- HfZrCN (P3m1): DFT (PBEsol) elastic constant C13 108.0 GPa, elastic constant C33 546.6 GPa, elastic constant C44 126.5 GPa, Drude plasma energy (mean over directions) 4.440 eV, Drude plasma energy (in the basal plane) 3.702 eV, Drude plasma energy (along c) 5.632 eV
- BeHgS2 (R3m), +2.4% uniaxial strain along [0001]: DFT (PBEsol) elastic constant C13 46.29 GPa, elastic constant C33 171.2 GPa, elastic constant C44 30.05 GPa, energy relative to the unstrained cell 4.497 meV/atom, uniaxial stress, positive in tension 3.234 GPa, Poisson's ratio (Hill average) 0.303
- trigonal ZnMgSe2 (P3m1): DFT (PBEsol) elastic constant C13 37.17 GPa, elastic constant C33 95.67 GPa, elastic constant C44 15.45 GPa, Poisson's ratio (Hill average) 0.344, longitudinal speed of sound in a polycrystal 4.362 km/s, transverse speed of sound in a polycrystal 2.126 km/s
- Al3P2As (I-4m2): DFT (PBEsol) elastic constant C13 62.22 GPa, elastic constant C33 120.4 GPa, elastic constant C44 56.62 GPa, Poisson's ratio (Hill average) 0.274, Vickers hardness (empirical estimate) 6.580 GPa, longitudinal speed of sound in a polycrystal 7.025 km/s
- tetragonal NbHfC2 (P4/mmm): DFT (PBEsol) elastic constant C13 109.2 GPa, elastic constant C33 655.9 GPa, elastic constant C44 184.1 GPa, Drude plasma energy (mean over directions) 6.103 eV, Drude plasma energy (in the basal plane) 5.897 eV, Drude plasma energy (along c) 6.495 eV
- hexagonal nickel monoselenide: r2SCAN meta-GGA elastic constant C13 90.76 GPa, elastic constant C33 174.8 GPa, elastic constant C44 19.74 GPa, Drude plasma energy (mean over directions) 4.993 eV, Drude plasma energy (in the basal plane) 4.383 eV, Drude plasma energy (along c) 6.032 eV
- Al2PAs (R-3m): r2SCAN meta-GGA elastic constant C13 64.41 GPa, elastic constant C33 162.5 GPa, elastic constant C44 56.66 GPa, Poisson's ratio (Hill average) 0.270, longitudinal speed of sound in a polycrystal 6.631 km/s, transverse speed of sound in a polycrystal 3.720 km/s
- trigonal MoTiN (P3m1): r2SCAN meta-GGA elastic constant C13 164.2 GPa, elastic constant C33 443.1 GPa, elastic constant C44 102.4 GPa, Drude plasma energy (mean over directions) 4.993 eV, Drude plasma energy (in the basal plane) 4.867 eV, Drude plasma energy (along c) 5.237 eV
- rhombohedral NbSiC2 (R3m): DFT (PBEsol) elastic constant C13 111.3 GPa, elastic constant C33 386.1 GPa, elastic constant C44 37.13 GPa, Drude plasma energy (mean over directions) 3.818 eV, Drude plasma energy (in the basal plane) 3.823 eV, Drude plasma energy (along c) 3.808 eV
- rhombohedral ZrGe4SiN8 (R3m): DFT (PBEsol) elastic constant C13 127.5 GPa, elastic constant C33 421.6 GPa, elastic constant C44 98.65 GPa, Poisson's ratio (Hill average) 0.288, longitudinal speed of sound in a polycrystal 7.963 km/s, transverse speed of sound in a polycrystal 4.347 km/s
- tetragonal WGeV (I4mm): r2SCAN meta-GGA elastic constant C13 164.5 GPa, elastic constant C33 390.7 GPa, elastic constant C44 63.17 GPa, Poisson's ratio (Hill average) 0.338, longitudinal speed of sound in a polycrystal 5.269 km/s, transverse speed of sound in a polycrystal 2.605 km/s
- KNaTe (P4/nmm): r2SCAN+D3(BJ) elastic constant C13 14.39 GPa, elastic constant C33 31.85 GPa, elastic constant C44 9.56 GPa, Poisson's ratio (Hill average) 0.270, longitudinal speed of sound in a polycrystal 3.304 km/s, transverse speed of sound in a polycrystal 1.855 km/s
- AgCuAl2 (P-6m2): DFT (PBEsol) elastic constant C13 77.48 GPa, elastic constant C33 214.0 GPa, elastic constant C44 38.65 GPa, Poisson's ratio (Hill average) 0.335, longitudinal speed of sound in a polycrystal 5.187 km/s, transverse speed of sound in a polycrystal 2.586 km/s
- rhombohedral PbGeSeTe (R3m): DFT (PBEsol) elastic constant C13 29.82 GPa, elastic constant C33 58.63 GPa, elastic constant C44 34.27 GPa, Poisson's ratio (Hill average) 0.240, longitudinal speed of sound in a polycrystal 3.313 km/s, transverse speed of sound in a polycrystal 1.939 km/s
- wurtzite ZnO (P63mc), -1% biaxial strain in the (0001) plane: DFT (PBEsol) elastic constant C13 118.0 GPa, elastic constant C33 236.2 GPa, elastic constant C44 33.35 GPa, energy relative to the unstrained cell 2.043 meV/atom, mean in-plane stress, positive in tension -2.111 GPa, Poisson's ratio (Hill average) 0.384 [measured: unstrained ZnO (hexagonal (6mm), P63mc): C44 = 42.5 GPa (single crystal); unstrained ZnO (wurtzite, P63mc): C13 = 106.1 GPa (298 K), Poisson's ratio = 0.353 (single crystal, average computed from measured stiffnesses); unstrained ZnO (zincite, P63mc): C33 = 210.9 GPa (single crystal, 298 K)]
- tetragonal Co2RuNb (P4/mmm): DFT (PBEsol) elastic constant C13 199.8 GPa, elastic constant C33 397.2 GPa, elastic constant C44 184.3 GPa, Drude plasma energy (mean over directions) 5.410 eV, Drude plasma energy (in the basal plane) 5.157 eV, Drude plasma energy (along c) 5.883 eV